| formula | space group | method | remark | result |
|---|---|---|---|---|
| hexagonal Y4Be4Al3Si | P-6m2 | r²SCAN | - | net magnetic moment 0.00 μB per formula unit |
| Ti4Mn3Pd | P4/mmm | TASK | doubtful; another spin order may be lower | magnetic moment per formula unit 3.29 μB |
| monoclinic Gd3RbTl2S6 | C2/m | LDA | another spin order may be lower | magnetic moment 21.0 μB per formula unit |
| rhombohedral Ba3MgMnO6 | R-3c | PBE+U | - | magnetic moment 0.00 μB per formula unit |
| monoclinic HfV2TiO8 | Pm | PBE | another spin order may be lower | magnetic moment 2.00 μB/formula unit |
| tetragonal MgIn2SnSb4 | I-4 | r²SCAN | - | net moment per formula unit 0.00 μB |
| tetragonal Zr3Ge | I-42m | r2SCAN+rVV10 | - | magnetic moment 0.00 μB per formula unit |
| orthorhombic Ti5Cu | Cmmm | r²SCAN | - | net moment 0.00 μB/formula unit |
| tetragonal MgBi2 | I4122 | r2SCAN+rVV10 | - | total magnetic moment per formula unit 0.00 μB |
| tetragonal V9As | P4/m | PBEsol | - | magnetic moment 0.00 μB/formula unit |
| orthorhombic LiLa4CoO8 | Cmmm | r²SCAN | - | total spin moment 0.00 μB/formula unit |
| monoclinic V2OF4 | C2/c | HSE06 | other calculations of this phase find no net moment | total magnetic moment 4.00 μB/formula unit |
| hexagonal Ta3C2N | P63/mmc | r²SCAN | - | total magnetic moment 0.00 μB per formula unit |
| scheelite-type PrVO4 | - | r2SCAN+U | 4f moments left out | magnetic moment 0.00 μB/formula unit |
| monoclinic Co2Pd5Ni5 | C2/m | r²SCAN | - | net magnetic moment 9.54 μB per formula unit |
| orthorhombic Ag6InSb | Pmm2 | PBEsol | - | net moment per formula unit 0.00 μB |
| orthorhombic TaNi2Te2 | Pnma | r2SCAN+rVV10 | - | magnetic moment 0.00 μB/formula unit |
| tetragonal LiAlSe2 | I-42d | HSEsol | - | magnetic moment 0.00 μB per formula unit |
| LuOBr | R-3m | r²SCAN | - | net magnetic moment 0.00 μB per formula unit |
| trigonal BaIrGeO6 | P312 | HSEsol | not the ground state | net moment m per formula unit 3.00 Bohr magnetons |
| cubic BeAlB | F-43m | r2SCAN+rVV10 | - | M_tot 0.00 μB per formula unit |
| monoclinic Na2CaPuBr8 | P2/m | r2SCAN+U | - | magnetic moment 4.00 μB/formula unit |
| hexagonal CaPd4Ga3 | P63/mmc | r²SCAN | - | net magnetic moment 0.00 μB per formula unit |
| trigonal Th2PON | P3m1 | HSE06 | - | magnetic moment 0.00 μB per formula unit |